Calculated properties

crystal & symmetry & case & functional & remark & result \\
\hline
TiHf2N2 & C2/m & dilute oxygen replacing nitrogen & DFT-r2SCAN & - & heat of solution at saturation 0.50 eV; change of volume -0.6 Å³ per solute atom \\
SrCu4Sn2 & I4/mcm & dilute Zn solute & DFT-r2SCAN & it replaces Cu & heat of solution at saturation 0.32 eV; change of volume 4.4 Å³ per solute atom \\
Al2Sr3Ge2 & Immm & dilute boron replacing germanium & DFT-r2SCAN & - & heat of solution at saturation 1.67 eV; change of volume -12.6 Å³ per solute atom \\
MnCu3 & Pm-3m & dilute Cr solute & DFT-r2SCAN & it replaces Cu & heat of solution at saturation 0.00 eV; change of volume 1.2 Å³ per solute atom; solute moment 3.1 μB \\
alpha-stannous oxide & - & W as a dilute alloying solute & r²SCAN+rVV10 & it replaces Sn & heat of solution at saturation 3.76 eV; change of volume -8.6 Å³ per solute atom; solute moment 0.5 μB; strongest binding with a neighbouring vacancy 2.16 eV \\
L12 Pt3Fe & - & Sn as a dilute alloying solute & DFT-r2SCAN & it replaces Fe & heat of solution at saturation 0.26 eV; change of volume 6.9 Å³ per solute atom \\
CrNb4S8 & P63/mmc & dilute Mn solute & DFT-r2SCAN & it replaces Cr & heat of solution at saturation 0.12 eV; change of volume 4.7 Å³ per solute atom; solute moment 4.0 μB \\
In2IrLa & Cmcm & Sn as a dilute alloying solute & DFT-r2SCAN & it replaces In & heat of solution at saturation 0.22 eV; change of volume 0.2 Å³ per solute atom \\
L12 IrMn3 & - & Cu as a dilute alloying solute & DFT-r2SCAN & it replaces Ir & heat of solution at saturation 0.09 eV; change of volume -0.3 Å³ per solute atom \\
In2Sc6O & Fm-3m & Cu as a dilute alloying solute & DFT-r2SCAN & it replaces In & heat of solution at saturation 0.90 eV; change of volume -8.2 Å³ per solute atom \\
AlFeCo2 & Fm-3m & Ni as a dilute alloying solute & DFT-r2SCAN & it replaces Co & heat of solution at saturation -0.07 eV; change of volume 1.8 Å³ per solute atom; solute moment 0.6 μB \\
δ-AuSn & P63/mmc & dilute La solute & DFT-r2SCAN & it replaces Sn & heat of solution at saturation 1.19 eV; change of volume 11.7 Å³ per solute atom \\
L12 Mn3Ge & - & Al as a dilute alloying solute & DFT-r2SCAN & it replaces Ge & heat of solution at saturation 0.06 eV; change of volume 0.6 Å³ per solute atom \\
Zr3Zn3N & Fd-3m & dilute Al solute & DFT-r2SCAN & it replaces Zn & heat of solution at saturation -0.08 eV; change of volume 1.8 Å³ per solute atom \\
Y4C5 & Pbam & dilute boron replacing carbon & DFT-r2SCAN & - & heat of solution at saturation 0.80 eV; change of volume 3.7 Å³ per solute atom \\
Sn6Mn6Hf & P6/mmm & Nb as a dilute alloying solute & DFT-r2SCAN & it replaces Mn & heat of solution at saturation 0.16 eV; change of volume 5.9 Å³ per solute atom; solute moment 0.4 μB \\